We ran r²SCAN on Sn-119 Moessbauer spectrometry of ScNi12Sn3 in P4/mmm and found that its mean isomer shift against CaSnO3 or SnO2 is 1.40 mm/s.
When Y2Sc3Pt2 in C2/m is calculated with r²SCAN, the sizes of spin moments (with spin-orbit coupling, Y) is 0.18 μB, the sizes of spin moments (with spin-orbit coupling, Sc) is 0.14 μB and the net spin moment (with spin-orbit coupling) is 1.97 μB per formula unit.
When Ta4W5 in P-3m1 is calculated with GGA-PBEsol (remark: without LO-TO splitting), the highest zone-center phonon frequency is 200 cm⁻¹.
When LaNi4Al8 in I4/mmm is calculated with r²SCAN, the quadrupole coupling size (Ni) is 9.98 MHz and the highest NQR line (Ni) is 5.08 MHz.
We ran PET-MAD-S 1.6 (machine-learned potential) on LaYP2 in P4/mmm and found that its volume is 25 Å³ per atom.
When LaZn2GeC in Cmcm is calculated with vdW-DF-cx, the calculated band gap is 0.0 eV.
We ran r²SCAN on gadolinium diboride in P6/mmm and found that its states at the Fermi level is 0.42 per eV per atom.
We ran r2SCAN + spin-orbit coupling on electrons in PdIn6Ga2O8 in Fm-3m and found that its Seebeck coefficient at 300 K (doping 1e+18 per cm³) is -276 μV/K, its Seebeck coefficient at 300 K (doping 1e+19 per cm³) is -109 μV/K and its Seebeck coefficient at 300 K (doping 1e+20 per cm³) is -30 μV/K.